DFT results

formula & symmetry & case & functional & remark & result & experiment \\
\hline
triclinic Be3Zn3Te4Se2 & #1 & - & MACE-MPA-0 (machine-learned potential) & - & incompressibility 59 GPa & - \\
Mg2CoCr3S8 & R-3m & at 600 K & r2SCAN meta-GGA & - & wavenumber below which vibrational modes carry 50% of the heat current 65 cm^-1; wavenumber below which vibrational modes carry 90% of the heat current 170 cm^-1 & - \\
orthorhombic NiPd6Au2 & #69 & - & r2SCAN meta-GGA & - & spontaneous magnetization 0.19 T; electron spin polarisation at εF -40 % & - \\
monoclinic Sc2GeTe4 & #12 & interstitial hydrogen (H(i)), growth conditions giving the lowest defect formation energy & r2SCAN+rVV10 with HSE06 band edges & - & defect formation energy E^f for a mid-gap Fermi level 1.44 eV & - \\
hexagonal magnesium imide & #175 & nitrogen vacancy (V(N)), 6j site at (0.14, 0.63, 0), in equilibrium with the host's decomposition products & r2SCAN with HSE06 band edges & further charges may be stable & E_form at the VBM (q = +1) -1.62 eV; E_form at the VBM (q = 0) 1.77 eV & - \\
tetragonal Fe4Pd15Sb & #123 & - & r2SCAN meta-GGA & - & magnetic moment per atom 0.00 μB/atom & - \\
BaPd5Ge2 & Immm & - & r2SCAN meta-GGA & - & N(EF) 0.47 per eV per atom & - \\
monoclinic Ba2Ag2Te3 & #12 & - & r2SCAN meta-GGA & - & volume per atom 33.9 Å³/atom & - \\
Fe3AlSi2 & P4/mmm & - & r2SCAN meta-GGA & - & Fe–Si nearest-neighbor distance 2.33 angstrom; Fe–Al nearest-neighbor distance 2.46 angstrom & - \\
rhombohedral Nb2AuC & #166 & - & r2SCAN meta-GGA & - & mean interband ε″ (800–2500 nm) 32 & - \\
rhombohedral Tl2TiTeO6 & #146 & - & r2SCAN+rVV10 & - & E_f -1.76 eV per atom & - \\
AgBi2S3Cl & P21/m & +2% biaxial strain in the (001) plane, other dimensions held & DFT (PBEsol) & doubtful & hole effective mass (harmonic mean over directions) 0.517 mₑ & - \\
monoclinic KBOF2 & #14 & interstitial hydrogen (H(i)), growth conditions giving the lowest defect formation energy & r2SCAN with HSE06 band edges & - & defect formation energy E^f for a mid-gap Fermi level 1.98 eV & - \\
tetragonal Co4Ni15Ga & #123 & - & r2SCAN meta-GGA & - & ρλ along the worst axis 14.2 ×10⁻¹⁶ Ω m²; transport spin polarization Pt 61 % & - \\
cubic Ge3Sb4O12 & #220 & - & r2SCAN meta-GGA & - & average vibrational frequency of the germanium atoms 298 cm^-1; average vibrational frequency of the antimony atoms 162 cm^-1; average vibrational frequency of the oxygen atoms 432 cm^-1 & - \\
tetragonal HfPd4Pt4 & #139 & - & r2SCAN meta-GGA & - & Hf 5d partial density of states at the Fermi level per eV per Hf atom 0.19; Pd 4d partial density of states at the Fermi level per eV per Pd atom 1.09; Pt 5d partial density of states at the Fermi level per eV per Pt atom 1.17 & - \\
orthorhombic KV(HPO3)2 & #36 & - & r2SCAN+U and HSE06 & - & electronic contribution to the dielectric constant 2.73; ε0 − ε∞ 4.01; n 1.65; double refraction 0.142; sub-bandgap reflectance 0.061; electronic polarizability volume 13.2 Å³ per formula unit & - \\
triclinic V2Ni4Pt3 & #2 & - & r2SCAN meta-GGA & - & computed electronic band gap 0.00 eV & - \\
Na on top of AlN(000-1) & - & - & r2SCAN with HSE06 band edges & this method failed its lab check & n-type barrier height 4.13 eV; p-type barrier height 1.47 eV & - \\
α-vanadyl sulfate & #85 & - & r2SCAN+U+rVV10 shifted to the HSE06 gap & - & static index of refraction (electronic only) 1.87; electronic contribution to the dielectric constant 3.49; RI at 589 nm 1.90; optical birefringence (λ → ∞) 0.206; birefringence (λ = 589 nm) 0.219; Abbe number Vd 37 & VO(SO4) (phase not stated): refractive index = 1.731 (at 589 nm, least principal value) \\
hexagonal MnV3S8 & #186 & - & r2SCAN meta-GGA & - & E_f -0.91 eV per atom & - \\
Ti2Si2O7 & C2/m & - & MACE-MPA-0 (machine-learned potential) & - & frequency of the lowest Γ-point optical mode (negative values denote imaginary frequencies) 92.55 cm^-1 & - \\
triclinic C20H10N2 & #2 & at 2 gigapascals & TASK & - & me* 2.46 mₑ & - \\
triclinic SrRhF6 & #2 & - & r2SCAN meta-GGA & without LO-TO splitting & highest Γ-point phonon frequency 608 cm^-1 & - \\
tetragonal Sc4AuIn3 & #123 & - & HSE06 hybrid DFT & - & volume per atom 21.5 Å³/atom & - \\
cubic Rb2KCrH6 & #225 & - & r2SCAN meta-GGA & - & magnetic moment per atom 0.00 μB/atom & - \\
trigonal Eu5Ta4O15 & #164 & - & r2SCAN meta-GGA & - & intraband plasma frequency 0.46 eV; root-mean-square Fermi velocity 0.88 ×10⁵ m/s; ρλ 338 ×10⁻¹⁶ Ω m²; minimum plasma energy ħω_p 0.24 eV; largest intraband plasma frequency 0.53 eV; figure of merit ρλ along the optimal transport axis 254 ×10⁻¹⁶ Ω m² & - \\
anti-CdI2-type tantalum hemicarbide & - & - & DFT-LDA & - & frequency of the lowest Γ-point optical mode (negative values denote imaginary frequencies) 132.1 cm^-1 & - \\
monoclinic KCrP4O12 & #12 & - & r2SCAN+U & - & occupation n_2p per O atom 4.9; mean energy of the filled oxygen 2p states measured from the valence band edge -3.71 eV & - \\
BaCaN4 & C2/m & - & r2SCAN, from the Fermi surface & - & mean intraband plasma frequency 0.59 eV & - \\
cubic palladium hydride & #225 & - & vdW-DF-cx & - & single-crystal elastic constant C33 232 GPa; single-crystal elastic constant C44 63.1 GPa; single-crystal elastic constant C66 63.1 GPa & - \\
monoclinic Ti4Mo2C3As3 & #15 & - & r2SCAN meta-GGA & - & volume per atom 13.2 Å³/atom & - \\